First-principles data

YScTa2Ge2 in #99 / r²SCAN / density of states at the Fermi level with spin-orbit coupling 0.37 per eV per atom
crystalline CrW on amorphous Al2O3 with 7 O/nm² between them / r²SCAN (remark: a learned potential made the glass) / vacuum work function of the separated metal slab 5.246 eV / rigid work of separation 1.456 J/m2
RaGdAgTe3 in Cmcm / r²SCAN+rVV10 shifted to the HSE06 gap / refractive index along the a axis at 589 nm 3.08 / refractive index along the b axis at 589 nm 3.15 / c-axis refractive index at 589 nm 3.27
CdV2(P2O7)2 in P-1 / r²SCAN+U / stiffness coefficient c11 162 GPa / stiffness coefficient c12 62.4 GPa / stiffness coefficient c13 59.5 GPa / stiffness coefficient c22 192 GPa / stiffness coefficient c23 67.6 GPa / stiffness coefficient c33 127 GPa
ThOSe in P4/nmm, interstitial O, in the growth that favours it most / r²SCAN with HSE06 band edges (remark: further charges may be stable) / defect formation energy at mid-gap 2.24 eV
rock-salt PbTe in Fm-3m / r²SCAN / compression modulus 42 GPa [experimental value: bulk modulus 40.9 GPa (cubic, 302 K)]
MgZn2Te3 in #9, Al_Mg, growth conditions most conducive to defect formation / r²SCAN+rVV10 with HSE06 band edges / defect formation energy at mid-gap 0.18 eV
CaMoO4(112) (scheelite type)–Mo(110) interface / r²SCAN+rVV10 / metal–substrate distance 1.24 angstrom
(30-1)-oriented N-niobium pentoxide surface, outermost layer O, subsurface NbO2 / r²SCAN / scalar surface stress ½ Tr f (positive if tensile) 2.0 N/m
Sc8CoGa3 in #186 / r²SCAN / EFG tensor eigenvalue V_zz for Co 1.99 ×10²¹ V/m² / EFG asymmetry (Co) 0.00 / magnitude of C_Q(Co) 20.2 MHz / highest nuclear quadrupole resonance frequency of cobalt 4.33 MHz / EFG tensor eigenvalue V_zz for Ga 3.72 ×10²¹ V/m² / EFG asymmetry (Ga) 0.47
CaCu2S2 in P-3m1, Cu on Ca's site / HSE06 / (-1/0) CTL above the VBM 0.07 eV / (-1/0) CTL below the CBM 2.35 eV
LiBF4·H2O in #52, O 1s level, reference: IrO2, in space group 136 / r²SCAN / binding energy below the valence band edge 530.34 eV / chemical shift of the core level 0.34 eV / ΔBE (initial-state contribution) -4.22 eV / BE shift due to core-hole screening 4.56 eV
InGaZnO4 (IGZO) in #10, F_O-N_O complex, ordered alloy structure / r²SCAN / binding energy E_b for F_O⁺¹ + N_O⁰ → (F_O–N_O)⁺¹ (energy cost of separating the pair) 0.03 eV / binding energy E_b for F_O⁺¹ + N_O⁻¹ → (F_O–N_O)⁰ (energy cost of separating the pair) 0.65 eV
TaWIrPt5 in #38 / PET-OMat-S (machine-learned potential) (remark: without LO-TO splitting) / maximum zone-center phonon frequency (no LO-TO splitting) 180 1/cm
Lu2Co2Pb in #65 / r²SCAN / volume per atom 20 A^3/atom
RbVF4·2H2O in C2/c, (100) surface, ending in half a plane of Rb over H / r²SCAN+U / change in distance of the outermost Rb atoms from the slab midplane on relaxation -0.49 angstrom
La2AsTe in R-3m, -1% biaxial strain in the (11-20) plane / PBEsol / min. optical phonon freq. at Γ (imag. as negative) 102.7 1/cm
SnNi3S4 in P-43m / LAK / calculated band gap 0.0 eV
CaVO2 in R-3m / r²SCAN, with HSE06's ε∞ / ε(0) 10
junction between ZnS0.3125Se0.1875Te0.5 and GaAs, pseudomorphic on In0.3125Ga0.6875As(110) / HSE06 + SOC (remark: this method failed a lab check: barrier for electrons) / conduction-band offset (GaAs minus ZnS0.3125Se0.1875Te0.5) -0.662 eV
BiCd2HfO6 in #146 / r²SCAN / number of electrons in occupied 5d states per Hf atom 1.7 / barycentre of the filled part of the Hf 5d band referenced to the Fermi energy -4.25 eV / number of electrons in occupied 2p states per O atom 5.1 / barycentre of the filled part of the O 2p band referenced to the Fermi energy -3.25 eV
Lu2OF4 in #84 / r²SCAN+U ΔSCF, scaled to measurement (remark: in a strongly distorted host) / estimated E_abs (Ce³⁺, lowest 4f→5d) 3.89 eV
Cu2C2N2SeS in #6, 1:1 superlattice / PBEsol / compression modulus 52 GPa
amorphous Si73Al27 oxynitride with 19% N / r²SCAN (remark: a learned potential made the glass) / ΔE_f -2.530 eV/atom
SnGeSiS6 in #14 / r²SCAN+rVV10 / volume per atom 23 A^3/atom
MgCd2O3 in #36 / r²SCAN / shear modulus μ 25.5 GPa / Young modulus 71.0 GPa / Poisson's ratio 0.39 / density 5.64 g cm⁻³ / bulk modulus B 109 GPa / A_U 0.21
Si2TeS2 in #9 / r²SCAN+rVV10 / volume per atom 30 A^3/atom
Ag2Te2Se in #12 / r²SCAN+rVV10 / shear modulus μ 6.8 GPa / Young modulus 19.7 GPa / Poisson's ratio 0.45 / density 7.07 g cm⁻³ / bulk modulus B 58.1 GPa / A_U 2.1
Hf6CN in #163 / r²SCAN / average Bader volume of Hf 19.3 Å3 / average Bader volume of C 14.2 Å3 / average Bader volume of N 11.9 Å3
BaAu2SnSeS3 in P1 / r²SCAN+rVV10 / F_vib including zero-point energy at 50 K 27 meV per atom / F_vib including zero-point energy at 100 K 20 meV per atom / F_vib including zero-point energy at 200 K -7 meV per atom / F_vib including zero-point energy at 298 K -44 meV per atom / F_vib including zero-point energy at 600 K -202 meV per atom / F_vib including zero-point energy at 1000 K -469 meV per atom
HfV3Bi2 in #63 / PBEsol / near-Fermi-level density of states (DOS, window half-width ≈ 0.4 eV) 0.725 states/eV per atom / degree of spin polarisation around E_F -17.53 % / largest atomic spin magnetic moment 0.532 μB
Lu2Sn2O7(110) (Fd-3m) with a PtCoO2(0001) (R-3m) overlayer / r²SCAN+rVV10 / shortest film–substrate distance 2.01 angstrom / interfacial dipole 1.01 eV